r²SCAN+U gives MnFe(PO₄)₂ in Pmn2₁, #31 a distance between the nearest phosphorus and oxygen atoms of 1.51 Å, a distance between the nearest manganese and oxygen atoms of 1.87 Å and a distance between the nearest iron and oxygen atoms of 1.91 Å.